First-principles data

Q: What does r2SCAN meta-GGA give for DyCu4Ag in F-43m?
A: The unit cell volume (24 atoms) is 353.0 Å³.

Q: What does PET-OMat-S (machine-learned potential) give for K4CdP2 in R-3m?
A: The unit cell volume (hexagonal axes) is 773.8 Å³ and the number of atoms in the cell is 21.

Task: estimate the MS2 result for α-germanium selenide.
Answer: unit cell volume (8 atoms) 181.3 Å³

Task: estimate the r²SCAN+D3(BJ) result for C3IN in P21/m.
Answer: unit cell volume 211.4 Å³, number of atoms in the cell 10 and volume per atom 21.14 Å³

Q: What does GGA-PBEsol give for Zn3HgTe4 in P-43m?
A: The unit cell volume is 234.5 Å³ and the number of formula units Z is 1.

Q: What does r2SCAN meta-GGA give for ordered Sn0.3Si0.7 in I-4m2?
A: The unit cell volume is 479.7 Å³, the number of atoms in the cell is 20 and the volume per atom is 23.98 Å³.

Task: estimate the GGA-PBE result for Zr2MnGeSi3 in Cmcm.
Answer: unit cell volume 461.4 Å³ and number of atoms in the cell 28

Q: What does PET-MAD-S 1.6+D3(BJ) (machine-learned potential) give for Cs3Sc2AlSb3H3 in R3?
A: The unit cell volume (hexagonal axes) is 1113 Å³, the number of atoms in the cell is 36 and the volume per atom is 30.91 Å³.

Task: estimate the r²SCAN+rVV10 result for pyrite-type nickel diselenide in Pa-3.
Answer: unit cell volume 215.0 Å³, number of atoms in the cell 12 and volume per atom 17.92 Å³

Task: estimate the HSE06 hybrid DFT result for europium dicarbide in C2/c.
Answer: unit cell volume 221.6 Å³ and number of formula units Z 4

Q: What does GGA-PBEsol give for potassium tantalate in Pm-3m?
A: The unit cell volume (5 atoms) is 63.56 Å³ and the volume per atom is 12.71 Å³.

Q: What does SevenNet-0 (machine-learned potential) give for silver arsenate in P-43n?
A: The unit cell volume (16 atoms) is 243.8 Å³ and the volume per atom is 15.24 Å³.